According to AM05, SrZrPd2 in P4/mmm has a unit cell volume of 86.17 Å³ and a number of formula units Z of 1.

At the PET-MAD-S 1.6 (machine-learned potential) level, ScPd3Au3 in R-3, no. 148 shows a volume of the conventional unit cell (hexagonal axes, 42 atoms) of 701.3 Å³ and a volume per atom of 16.70 Å³.

According to r2SCAN meta-GGA, KGd(SeO4)2 in P-3m1, no. 164 has a unit cell volume (12 atoms) of 212.4 Å³.

According to r2SCAN meta-GGA, Mg2Mn3S2Te3 in R3m, no. 160 has a unit-cell volume (hexagonal axes) of 849.7 Å³ and a number of formula units Z of 3.

At the r2SCAN meta-GGA level, GeSn2 in P-3m1, no. 164 shows a volume of the unit cell (Z = 2) of 186.2 Å³.

According to r2SCAN meta-GGA, MnFe3N4 in I-42m, no. 121 has a conventional cell volume of 173.9 Å³ and a number of atoms in the cell of 16.

At the PET-OMat-S (machine-learned potential) level, AgSn2Sb3 in Cc, no. 9 shows a conventional cell volume (24 atoms) of 849.4 Å³.

At the r2SCAN meta-GGA level, Zr2TiO6 in P-1, no. 2 shows a volume of the conventional unit cell (Z = 2) of 240.3 Å³.

At the GGA-PBEsol level, NbTa2 in P-3m1, no. 164 shows a unit cell volume of 52.84 Å³ and a number of atoms in the cell of 3.

According to DFT-LDA, Rb2AgBiBr6 in P4/mmm, no. 123 has a volume of the conventional unit cell (10 atoms) of 343.3 Å³ and a volume per atom of 34.33 Å³.

According to rigid-ion Morse (force field), zinc silicate in Fd-3m, no. 227 has a volume of the conventional unit cell (56 atoms) of 525.2 Å³ and a volume per atom of 9.379 Å³.

At the PBE+U level, Eu3Ni6Si2 in Im-3m shows a cell volume of 724.2 Å³ and a number of atoms in the cell of 44.

At the DFT-LDA level, MnS2 in R-3m (remark: doubtful: it relaxed to a cell whose proportions differ from the given one's by over 8%) shows a unit cell volume (hexagonal axes, 9 atoms) of 157.7 Å³.

At the r2SCAN meta-GGA level, PbCd3Se3Te in Pmm2, no. 25 shows a conventional cell volume (8 atoms) of 264.4 Å³.

According to r2SCAN+rVV10, LuCd2 in P6/mmm, no. 191 has a volume of the conventional unit cell of 67.86 Å³ and a number of formula units Z of 1.

According to DFT-LDA, CaRuCoAs2 in I-4m2, no. 119 has a volume of the conventional unit cell of 164.0 Å³ and a number of formula units Z of 2.

At the PET-OMAD-S (machine-learned potential) level, Zn2SnTe4 in I-42m, no. 121 shows a unit cell volume of 431.7 Å³, a number of atoms in the cell of 14 and a volume per atom of 30.83 Å³.

At the r2SCAN meta-GGA level, LaPd3O in P4/nmm, no. 129 shows a conventional cell volume (Z = 2) of 178.5 Å³.

At the GGA-PBEsol level, RhSn2 in I4/mcm, no. 140 shows a conventional cell volume of 232.4 Å³, a number of atoms in the cell of 12 and a volume per atom of 19.37 Å³.

According to SCAN, K2HfPoO6 in Fm-3m, no. 225 has a unit cell volume (40 atoms) of 546.3 Å³ and a volume per atom of 13.66 Å³.

According to r2SCAN+rVV10, MgCd3Sb8Si2Br16 in P3m1, no. 156 has a unit cell volume of 986.7 Å³ and a number of formula units Z of 1.

According to GGA-PBEsol, Ti3NbCoAl5 in P4mm, no. 99 has a unit cell volume (Z = 1) of 149.7 Å³.

At the r2SCAN meta-GGA level, aluminum monosulfide in I4/mmm, no. 139 shows a conventional cell volume (Z = 4) of 138.7 Å³ and a volume per atom of 17.34 Å³.

According to GGA-PBE, Zr3CN2 in I4/mmm has a volume of the conventional unit cell (Z = 2) of 148.9 Å³ and a volume per atom of 12.41 Å³.